Calculated properties

Formula; Space group; System; Theory; Result
Ir2 Ti1; Cmcm; -; r²SCAN; calculated band gap 0.00 eV
O1 Sr1; P6₃/mmc; -; HSE06+BSE; median energy of the optical transitions 7.861 eV
In3 Ni3 Rh3 Sc1 Y2; Imm2; (010) plane strained biaxially by +0.5%; PET-OMAD-S (machine-learned potential); lowest optical phonon at the zone centre (negative if imaginary) 58.69 cm⁻¹
Mo2 Si4 Ta1 Ti1; Pmm2; -; AM05; calculated band gap 0.00 eV